Crystal & Symmetry & Case & Theory & Result & measured \\
\hline
sodium aluminum fluoride (Na3AlF6) & R3, rhombohedral & - & r²SCAN+rVV10 & net spin moment 0.00 Bohr magnetons per atom & - \\
TiOF2 & C2, monoclinic & - & r²SCAN & net spin moment 0.00 Bohr magnetons per atom & - \\
zinc-blende ZnTe & - & under 1 GPa pressure & LAK & electron effective mass m* 0.12 m₀ & ZnTe (F-43m) at ambient pressure: electron mass = 0.124 m_e (conduction band edge) \\
potassium bismuth mercury selenide (KBiHgSe3) & Cmcm, orthorhombic & - & r²SCAN+rVV10 & mean atomic volume 28.7 Å³/atom & - \\